formula & space group & theory & remark & result \\
\hline
MoS2 & P-6m2 & r2SCAN and r2SCAN+rVV10 & signs depend on the cell's orientation & electrons' part of the Pockels coefficient (r22) -0.01 pm/V \\
Sr3PbTe4 & P4/mmm & HSE06 & - & calculated smallest direct gap 1.848 eV; hole mass (harmonic mean over directions) 0.231 m_e \\